Computed values

formula	space group	method	total spin moment [μB per formula unit]
trigonal HfMnSc2Se6	P31c, no. 159	r2SCAN+rVV10	0.00